Computed values

Formula, Symmetry, Method, Remark, Result
NaCl·2H2O, P21/c, r²SCAN+rVV10, -, Δa/a_0 in percent at a ΔV/V_0 of 1% 0.43; Δb/b (%) per 1% ΔV/V 0.30; axial strain ε_c (%) at a volume strain of 1% 0.38
"Si–Li–Ti–O glass (30.8 at.% Si, 1.7 at.% Li, 1.7 at.% Ti and 65.8 at.% O)", -, r²SCAN with HSE06's shift, a learned potential made the glass, calculated Tauc bandgap E_g 4.813 eV; n (λ = 633 nm) 1.503
GaAlIn2B2N6, P1, GGA-PBEsol, -, average volume per atom 11.1 Å³/atom
Ge2SSe, Pmn2_1, MS2, -, directionally averaged hole effective mass (harmonic mean) 0.357 m_0